K₂LiPdF₆ (I4/mmm, No. 139) by r2SCAN -> conventional cell volume (20 atoms) 265.8 Å³